DFT results

According to r2SCAN+U, InGa2MoO6 [C2/c, #15] has an average vibrational frequency of the indium atoms of 177 cm⁻¹, an average vibrational frequency of the gallium atoms of 251 cm⁻¹, an average vibrational frequency of the molybdenum atoms of 226 cm⁻¹ and an average vibrational frequency of the oxygen atoms of 467 cm⁻¹.